HfTi2N3 (space group Immm)
functional: anisotropic Eliashberg theory in PBEsol
superconducting temperature by anisotropic Eliashberg theory: 8.4 K